Formula & Symmetry & Method & Calculated band gap [eV] \\
\hline
Ga$_{2}$Au$_{2}$SeS$_{3}$ & Cm, #8 & TASK & 2.33 \\